First-principles data

Hf4CN [P-3m1] by r2SCAN meta-GGA (remark: the magnetic order is undecided) -> net magnetic moment 0.54 μB per formula unit
TmCo2Ge2 [I4/mmm] by DFT (PBEsol) (remark: 4f moments left out) -> net moment 0.00 μB/formula unit
LiPd2Cu [Fm-3m] by r2SCAN meta-GGA -> net moment 0.00 μB/formula unit
Ba3Fe2SnO9 [P-3m1] by DFT-LDA -> total spin moment per formula unit 7.83 μB
Be2BCN [Pmmn] by r2SCAN meta-GGA -> magnetic moment per formula unit 0.00 μB
NiFe2TiO6 [R3] by r2SCAN meta-GGA -> net magnetic moment 8.0 μB per formula unit
Tm2Ru3Ge5 [Ibam] by r2SCAN meta-GGA (remark: 4f moments left out) -> total spin moment 0.00 μB per formula unit
Heusler FeCo2Ge [Fm-3m] by optB88-vdW -> net magnetic moment 5.33 μB per formula unit
Ta2O5 (tantala) [I41/amd] by DFT (PBEsol) -> total magnetic moment 0.00 μB per formula unit
K5GeO3(NH)(NH2) [P-1] by r2SCAN meta-GGA -> total magnetization 0.00 μB per formula unit
EuS (europium(II) sulfide) [Fm-3m] by DFT-LDA -> magnetic moment per formula unit 6.89 μB
TaMo7F48 [Immm] by HSE06+D3 (remark: the magnetic order is undecided) -> net magnetic moment 1.00 μB/formula unit
Mg3BiN [P63/mmc] by r²SCAN+rVV10 -> magnetic moment 0.00 μB per formula unit
CoPd2Se4 [Imma] by r2SCAN meta-GGA -> total magnetic moment 0.00 μB/formula unit
SOF2 (thionyl fluoride) [Pnma] by r²SCAN+D4 -> magnetic moment 0.00 μB/formula unit
NiCo2HfO6 [R3] by HSE06 hybrid DFT (remark: another spin order may be lower) -> total spin moment 2.0 μB/formula unit
NiMnRh2O6 [R3] by r²SCAN+U (remark: the magnetic order is undecided) -> net magnetic moment 5.0 μB/formula unit
Ta7W9Mo2 [P-3m1] by r2SCAN meta-GGA -> total spin moment 0.00 μB per formula unit
NaCrO2(SO4) [P21/m] by r²SCAN+U -> total magnetic moment 0.00 μB/formula unit
CaCoNiGe2 [I-4m2] by PBEsol+SOC (remark: other calculations of this phase find no net moment) -> total magnetic moment 0.71 μB/formula unit
LaMgSi2 [I41/amd] by DFT (PBE) -> net moment 0.00 μB/formula unit
CeZnAsN [P4/nmm] by r2SCAN meta-GGA -> total spin moment 0.00 μB/formula unit
Ba5As2PO [Cmc21] by r²SCAN+rVV10 -> magnetic moment per formula unit 0.00 μB
L12 MnZn3 by r2SCAN meta-GGA (remark: not the ground state) -> net magnetisation per formula unit 3.28 μB
ZrAg3Si [P21/m] by r2SCAN meta-GGA -> magnetic moment per formula unit 0.00 μB
Heusler Cu2MnIn by vdW-DF-cx -> magnetic moment 3.67 μB/formula unit
GeSeS3 [C2/c] by r²SCAN+rVV10 -> total spin moment 0.00 μB per formula unit
BaCoF4 [I-42m] by r2SCAN meta-GGA -> net moment 0.00 μB/formula unit
Hf2CoPt3Si4 [C222] by DFT (PBE) (remark: another spin order may be lower) -> net moment per formula unit 0.87 μB
Zn(OH)2 [P212121] by r²SCAN+D4 -> total spin moment per formula unit 0.00 μB
MnAl4 [Im-3m] by r2SCAN meta-GGA -> total magnetic moment 0.00 μB/formula unit
SrMnSeO6 [P312] by TM (remark: other calculations of this phase find no net moment) -> total magnetic moment 3.00 μB/formula unit